First-principles data

Mo2 N7 Sr5 (space group P1̄, no. 2) was studied in r2SCAN with spin–orbit coupling (remark: The undoped crystal's own electrons and holes change the coefficient by 10 μV/K or more up to 10¹⁸ per cm³ at 900 K, and the second set's often at heavier doping and lower temperature too. Those values hang on the gap, and on giving electrons and holes the same relaxation time. r2SCAN usually makes a gap too narrow. HSE06 gives these bands a gap of 2.09 eV; The holes are so heavy that they may hop rather than move in bands, which the calculation assumes), where its intrinsic thermopower along the most conductive direction at 900 K equals -660 μV K⁻¹, its thermopower S at 900 K (undoped, direction of second-highest electrical conductivity) equals -689 μV K⁻¹ and its undoped Seebeck coefficient along the third-best conducting direction at 900 K equals -799 μV K⁻¹.
Bi2 P2 Pd1 Pt7 (space group I4/mmm, no. 139) was studied in r²SCAN, where its Pd 4d partial density of states at the Fermi level per eV per Pd atom equals 0.90, its Pt 5d partial density of states at the Fermi level per eV per Pt atom equals 0.41, its Bi 6s partial density of states at the Fermi level per eV per Bi atom equals 0.050, its Bi 6p partial density of states at the Fermi level per eV per Bi atom equals 0.42 and its P 3p partial density of states at the Fermi level per eV per P atom equals 0.36.
ordered Ba₀.₅Sr₀.₅Al₂ (space group F4̄3m, no. 216) was studied in r²SCAN, where its Ba 5d partial density of states at the Fermi level per eV per Ba atom equals 0.51, its Sr 4d partial density of states at the Fermi level per eV per Sr atom equals 0.43 and its Al 3p partial density of states at the Fermi level per eV per Al atom equals 0.38.
Within PBEsol, In1 Lu1 Mg2 Y2 (space group P3̄m1, no. 164) (+0.75% biaxial strain in the (0001) plane) is found to have a lowest optical phonon frequency at Γ (imaginary shown as negative) of 74.22 cm⁻¹.
Ca1 Cr1 F6 Li1 (space group P312, no. 149) was studied in r2SCAN+U, where its electron density-of-states effective mass equals 10 m_e, its Nc at 300 K equals 8.3e+20 cm^-3, its gap to the next-higher conduction band in the same spin channel equals 0.03 eV, its opposite-spin CB edge relative to the overall CB minimum equals 0.83 eV, its mh* equals 24 m_e and its DOS effective mass m*_DOS (holes) equals 22 m_e.
Within r2SCAN+rVV10, C₂₄H₁₆CuF₆O₄ (space group P1̄, no. 2) is found to have a mean net atomic charge of Cu from Bader analysis of 1.24 e, a mean net atomic charge of H from Bader analysis of 0.05 e, a mean net atomic charge of C from Bader analysis of 0.28 e, a mean net atomic charge of O from Bader analysis of -1.17 e and a mean net atomic charge of F from Bader analysis of -0.68 e.
Within r²SCAN, La4 O24 Te3 Ti5 (space group P1, no. 1) is found to have a bulk modulus K of 112 GPa.
Al2 La1 Mg1 Pt4 (space group R3̄m, no. 166) was studied in r²SCAN, where its mean net atomic charge of La from Bader analysis equals 1.67 e, its mean net atomic charge of Mg from Bader analysis equals 1.63 e, its mean net atomic charge of Pt from Bader analysis equals -1.83 e and its mean net atomic charge of Al from Bader analysis equals 2.02 e.